Computed values

According to N12, Mo3Ti [Immm] has a cell volume V of 123.2 Å³ and a number of atoms in the cell of 8.
According to PET-MAD-S 1.6 (machine-learned potential), TaWGeSi3 [Cm] has a volume of the conventional unit cell of 171.1 Å³, a number of formula units Z of 2 and a volume per atom of 14.26 Å³.
According to r2SCAN meta-GGA, RuTaO4 [Cmmm] has a volume of the conventional unit cell of 135.6 Å³ and a number of atoms in the cell of 12.
At the HSE06 hybrid DFT level, Sc4Zr2ZnGaC2 [I4/mmm] shows a cell volume V of 358.3 Å³, a number of formula units Z of 2 and a volume per atom of 17.91 Å³.
According to HSE06 hybrid DFT, ZnMg4O5 [R-3m] has a cell volume V (hexagonal axes) of 281.1 Å³ and a number of formula units Z of 3.
At the r2SCAN+rVV10 level, Ga18Cs2Se19 [P-6] shows a unit cell volume (Z = 2) of 2436 Å³.
According to MACE-MPA-0+D3(BJ) (machine-learned potential), Sn2CuZnO6 [Cm] (remark: doubtful: it relaxed to a cell whose proportions differ from the given one's by over 8%) has a unit-cell volume (20 atoms) of 246.6 Å³.
According to DFT (PBEsol), PdZrTe4 [C2/m] has a unit-cell volume (12 atoms) of 315.7 Å³.
At the DFT (PBEsol) level, NaInO [P4/mmm] shows a unit cell volume (Z = 1) of 49.63 Å³ and a volume per atom of 16.54 Å³.
At the DFT (PBEsol) level, β-Co shows a unit-cell volume of 41.40 Å³ and a number of atoms in the cell of 4.
At the DFT (PBE) level, L12 AuAg3 [Pm-3m] shows a unit cell volume of 70.93 Å³, a number of atoms in the cell of 4 and a volume per atom of 17.73 Å³.
According to MACE-MPA-0+D3(BJ) (machine-learned potential), COS [R3m] has a cell volume (hexagonal axes, Z = 3) of 209.2 Å³.
At the r2SCAN meta-GGA level, Ru2SrGeP [I4mm] shows a unit cell volume of 184.4 Å³, a number of atoms in the cell of 10 and a volume per atom of 18.44 Å³.
At the SevenNet-l3i5 (machine-learned potential) level, rock-salt HfN [Fm-3m] shows a unit-cell volume of 93.40 Å³ and a number of atoms in the cell of 8.
According to HSE06 hybrid DFT, ZnNi4La [Cmmm] has a unit cell volume of 175.2 Å³ and a number of atoms in the cell of 12.
At the r2SCAN meta-GGA level, NiY3Te2 [C2/m] shows a cell volume V (24 atoms) of 653.8 Å³.
At the r2SCAN+rVV10 level, CdBa2S2I2 [I4/mmm] shows a unit cell volume of 461.0 Å³ and a number of atoms in the cell of 14.
According to PET-MAD-S 1.6 (machine-learned potential), AlCuW [P3_112] has a unit cell volume of 126.8 Å³ and a number of atoms in the cell of 9.
At the DFT (PBE) level, delta-TaN [Fm-3m] shows a cell volume V of 86.35 Å³ and a number of formula units Z of 4.
At the r2SCAN meta-GGA level, GaPd2AgSr [I-4m2] shows a conventional cell volume (Z = 2) of 210.1 Å³ and a volume per atom of 21.01 Å³.
At the r2SCAN meta-GGA level, Pt4GeSi [P-6m2] shows a unit-cell volume of 92.15 Å³ and a number of formula units Z of 1.
According to r2SCAN+rVV10, BaGeF6 [R-3m] has a volume of the unit cell (hexagonal axes) of 325.0 Å³ and a number of formula units Z of 3.
At the r2SCAN meta-GGA level, Nd2GeO5 [P2_1/c] shows a unit cell volume of 464.6 Å³, a number of atoms in the cell of 32 and a volume per atom of 14.52 Å³.
According to DFT (PBE), C40 WSi2 has a volume of the conventional unit cell (9 atoms) of 122.5 Å³ and a volume per atom of 13.61 Å³.